Within r²SCAN+rVV10, Rb6Au2I3Br (C2/m) is found to have a nearest neighbours (Rb–Br) of 3.45 Å, a nearest neighbours (Rb–Au) of 3.47 Å and a nearest neighbours (Rb–I) of 3.61 Å. Within r2SCAN meta-GGA, YAl3N4 (Cm) is found to have an elastic constant (C44) of 47.1 GPa, an elastic constant (C55) of 43.6 GPa, an elastic constant (C66) of 75.6 GPa, an elastic constant (C15) of -6.3 GPa, an elastic constant (C25) of -1.7 GPa and an elastic constant (C35) of -0.6 GPa.